Computed values

Compound & Symmetry & System & Method & Cubic-to-harmonic force ratio in percent at classical thermal displacements & Percentage contribution of four-phonon processes to the scattering of heat-carrying phonons & Wigner coherence term as a percentage of total κ$_L$ \\
\hline
Ba2Ni7F18 & P-1 & at 300 K & r2SCAN+U & 21 & 6 & 15 \\
trigonal CoMnGe & P3m1 & T = 600 K & r2SCAN meta-GGA & 27 & 15 & 21 \\
tetragonal Cu$_3$Sr$_2$O$_4$Cl$_2$ & I4/mmm & T = 300 K & r2SCAN meta-GGA & 20 & 9 & 8 \\
orthorhombic Mn$_2$Ca$_4$O$_7$ & Cmce & T = 300 K & r2SCAN+U & 15 & 15 & 24 \\